We ran r2SCAN on Mg4S2SeTe (space group P4mm) and found that its unit-cell volume is 167.0 Å³, its number of formula units Z is 1 and its volume per atom is 20.88 Å³.